As measured, BaS (Fm-3m) has a smallest direct gap of 3.94 eV (NaCl structure, 2 K, at X).
Task: estimate the PW91 result for rocksalt BaS in No. 225.
Answer: computed smallest direct gap 2.305 eV

Task: estimate the HSEsol result for ordered Sc0.5In0.5N in No. 156 ((0001) biaxial strain, ε = -1%).
Answer: computed smallest direct gap 2.451 eV

Experiment gives unstrained SiC (3C, F-43m) a smallest direct gap of 6.0 eV (298 K).
Q: What does hybrid DFT (HSE06) give for SiC in No. 156 (+2% uniaxial deformation along [1-100])?
A: The computed smallest direct gap is 3.237 eV.